First-principles data

- Sr3Al2Sn2 in Immm, holes: r2SCAN+SOC (remark: The undoped crystal's own electrons and holes change the coefficient by 10 μV/K or more up to 10²¹ per cm³ at 300 K, up to 10²¹ at 600 K and up to 10²¹ at 900 K, and the second set's often at heavier doping and lower temperature too. Those values, of which some even have their sign reversed, hang on the overlap, and on giving electrons and holes the same relaxation time. r2SCAN can close a real gap. HSE06 gives these bands no gap) S at carrier concentration 1e+18 cm⁻³ and T = 300 K -2 μV K⁻¹, S at carrier concentration 1e+19 cm⁻³ and T = 300 K -2 μV K⁻¹, S at carrier concentration 1e+21 cm⁻³ and T = 300 K -7 μV K⁻¹
- cubic CuNbTaHf in F-43m, #216: HSEsol+SOC density of electronic states g(E) within roughly 0.2 eV on either side of the Fermi level 0.697 states/eV per atom, ⟨vF⟩ 3.866 10⁵ m/s
- rhombohedral BiCe3K4Se8 in R-3m, #166: r2SCAN+rVV10 principal EFG component Vzz at the Bi site -6.37 ×10²¹ V/m², EFG asymmetry (Bi) 0.00, absolute value of the nuclear quadrupole coupling constant of bismuth 65.0 MHz, highest Bi NQR frequency 10.8 MHz
- orthorhombic PdErGe in Imm2, #44: r2SCAN Fermi-level DOS projected onto Er 5d orbitals (per eV per Er atom) 0.40, Fermi-level DOS projected onto Pd 4d orbitals (per eV per Pd atom) 0.20, Fermi-level DOS projected onto Ge 4s orbitals (per eV per Ge atom) 0.015, Fermi-level DOS projected onto Ge 4p orbitals (per eV per Ge atom) 0.37
- monoclinic Y7LaO12 in C2/c, #15, interstitial La (La_i): r2SCAN with HSE06 band edges number of singly occupied orbitals in the +3 charge state 0.00, number of singly occupied orbitals in the +2 charge state 1, number of singly occupied orbitals in the +1 charge state 2, number of singly occupied orbitals in the 0 charge state 1, number of singly occupied orbitals in the -1 charge state 2, number of singly occupied orbitals in the -2 charge state 3
- ε-NiIn in P6/mmm: r2SCAN principal EFG component Vzz at the Ni site 2.31 ×10²¹ V/m², EFG asymmetry (Ni) 0.96, absolute value of the nuclear quadrupole coupling constant of nickel 9.05 MHz, highest Ni NQR frequency 5.18 MHz
- tetragonal CrGeWO6 in P42nm, #102: r2SCAN+U average spin moment per Cr atom including induced moments 3 Bohr magnetons, average spin moment per W atom including induced moments 1 Bohr magnetons
- Ge/AlAs0.9375P0.0625 on GaAs(110): HSE06+SOC (remark: this method failed a lab check: barrier for electrons) CBM of the second layer relative to the first layer -0.019 eV
- monoclinic TaSnO3 in C2, #5, at a temperature of 600 K: r2SCAN κ_lat (a axis) 2.0 W/mK, lattice thermal conductivity along the b axis 2.0 W/mK, κL along c 1.3 W/mK
- Rb4H2S in I41/amd: r2SCAN+rVV10 enthalpy of formation -0.65 eV/atom
- tetragonal Ir3Zr2Y in P4/mmm, #123: r2SCAN B 156 GPa
- cubic Pb2CsFrF6 in Fm-3m, #225, (111)-plane biaxial strain: -2.4%, cell clamped out of plane: HSE06 calculated lowest direct bandgap 3.653 eV, strain energy Es 8.119 meV/atom, avg. in-plane stress (+ = tension) -2.464 GPa